{"formula": "rhombohedral AgBiTe₂", "sg": "R3̄m, No. 166", "xc": "rev-vdW-DF2", "volume of the unit cell (hexagonal axes) [Å³]": 363.7, "number of formula units Z": 3, "volume per atom [Å³]": 30.31}
{"formula": "orthorhombic Li₃Sr₃Cd", "sg": "Imm2, No. 44", "xc": "r2SCAN", "unit cell volume (14 atoms) [Å³]": 505.0, "volume per atom [Å³]": 36.07}
{"formula": "tetragonal Mn₂PtGe", "sg": "P4/mmm, No. 123", "xc": "r²SCAN+rVV10", "volume of the unit cell (Z = 1) [Å³]": 58.74}
{"formula": "hexagonal YCuP", "sg": "P6̄2m, No. 189", "xc": "PBEsol", "volume of the unit cell [Å³]": 149.4, "number of formula units Z": 3}
{"formula": "rhombohedral RbLiY₂Se₄", "sg": "R3̄m, No. 166", "xc": "r²SCAN+rVV10", "volume of the unit cell (hexagonal axes) [Å³]": 633.6, "number of formula units Z": 3, "volume per atom [Å³]": 26.40}
{"formula": "tetragonal Cs₂ZnSiTe₄", "sg": "I4̄2m, No. 121", "xc": "HSE06", "volume of the conventional unit cell (Z = 2) [Å³]": 606.0}
{"formula": "monoclinic Li₅Zn₂Ni₃In₅O₁₅", "sg": "C2, No. 5", "xc": "r2SCAN", "volume of the conventional unit cell (60 atoms) [Å³]": 611.4}
{"formula": "γ-Ge3N4", "sg": "Fd-3m", "xc": "PET-MAD-S 1.6 (machine-learned potential)", "volume of the unit cell [Å³]": 552.6, "number of formula units Z": 8}
{"formula": "monoclinic ScBiSb₂S₃Te₃", "sg": "Pm, No. 6", "xc": "r²SCAN+D3(BJ)", "unit cell volume [Å³]": 287.3, "number of atoms in the cell": 10}
{"formula": "tetragonal Ca₄Zn₃In", "sg": "I4/mmm, No. 139", "xc": "PET-OMat-S (machine-learned potential)", "unit cell volume (16 atoms) [Å³]": 417.0}
{"formula": "tetragonal LiNaAl₂Se₄", "sg": "I4̄2m, No. 121", "xc": "r2SCAN", "cell volume [Å³]": 398.1, "number of formula units Z": 2}
{"formula": "cubic PdSi", "sg": "P2₁3, No. 198", "xc": "PW91", "volume of the conventional unit cell (8 atoms) [Å³]": 118.0}
{"formula": "orthorhombic TcBr₃", "sg": "Pmmn, No. 59", "xc": "r²SCAN+rVV10", "unit cell volume (Z = 4) [Å³]": 437.0, "volume per atom [Å³]": 27.31}
{"formula": "monoclinic Sr₃B₆O₁₁F₂", "sg": "P2₁, No. 4", "xc": "r2SCAN", "unit-cell volume (44 atoms) [Å³]": 484.9, "volume per atom [Å³]": 11.02}
{"formula": "hexagonal Mo₄InGeC₂", "sg": "P6̄m2, No. 187", "xc": "optPBE-vdW", "unit cell volume [Å³]": 114.4, "number of formula units Z": 1}
{"formula": "tetragonal LaPtAsF", "sg": "P4/nmm, No. 129", "xc": "HSE06", "cell volume V [Å³]": 143.3, "number of atoms in the cell": 8}
{"formula": "ScBi3O4Se2", "sg": "Amm2", "xc": "PBEsol", "unit cell volume (Z = 2) [Å³]": 348.3, "volume per atom [Å³]": 17.41}
{"formula": "triclinic K₄TeO₅", "sg": "P1̄, No. 2", "xc": "r2SCAN", "unit cell volume [Å³]": 333.2, "number of formula units Z": 2}
{"formula": "hexagonal K₄I₂O₉", "sg": "P6₃/mmc, No. 194", "xc": "r2SCAN", "cell volume V (30 atoms) [Å³]": 513.9}
{"formula": "monoclinic Cs₂ThPbSeS₃", "sg": "Pm, No. 6", "xc": "HSE06", "conventional cell volume [Å³]": 265.0, "number of formula units Z": 1}
{"formula": "MgAs2O6", "sg": "P-31m", "xc": "MACE-MPA-0 (machine-learned potential)", "cell volume (Z = 1) [Å³]": 94.73}
{"formula": "Mn5Ge", "sg": "P21/m", "xc": "r2SCAN", "unit cell volume (24 atoms) [Å³]": 344.9, "volume per atom [Å³]": 14.37}
{"formula": "tetragonal Ti₂Co₂In", "sg": "P4/mbm, No. 127", "xc": "r2SCAN", "conventional cell volume (Z = 2) [Å³]": 144.3}
{"formula": "monoclinic TiNb₄S₄", "sg": "C2/m, No. 12", "xc": "r2SCAN", "cell volume [Å³]": 616.7, "number of formula units Z": 4, "volume per atom [Å³]": 17.13}
{"formula": "orthorhombic Sc₃Te", "sg": "Cmcm, No. 63", "xc": "PBEsol", "unit cell volume (Z = 4) [Å³]": 365.5, "volume per atom [Å³]": 22.84}
{"formula": "hexagonal HgTaS₂", "sg": "P6₃/mmc, No. 194", "xc": "rev-vdW-DF2", "unit cell volume (8 atoms) [Å³]": 174.1}
{"formula": "rhombohedral Er₂TeS", "sg": "R3̄m, No. 166", "xc": "HSE06", "remark": "doubtful", "unit cell volume (hexagonal axes) [Å³]": 289.3, "number of formula units Z": 3, "volume per atom [Å³]": 24.11}
{"formula": "hexagonal CoAl", "sg": "P6/mmm, No. 191", "xc": "SCAN", "unit-cell volume (Z = 3) [Å³]": 83.43, "volume per atom [Å³]": 13.90}
{"formula": "tetragonal LaSF", "sg": "P4/nmm, No. 129", "xc": "r2SCAN", "conventional cell volume (6 atoms) [Å³]": 114.2}
{"formula": "Cs2PdF4", "sg": "I4/mmm", "xc": "r²SCAN+rVV10", "unit cell volume [Å³]": 332.5, "number of formula units Z": 2, "volume per atom [Å³]": 23.75}
{"formula": "cubic In", "sg": "Im3̄m, No. 229", "xc": "PBE+SOC", "unit-cell volume (2 atoms) [Å³]": 55.45, "volume per atom [Å³]": 27.72}
{"formula": "orthorhombic Mg₂Pt₄B", "sg": "Cmmm, No. 65", "xc": "r2SCAN", "unit cell volume [Å³]": 208.9, "number of formula units Z": 2}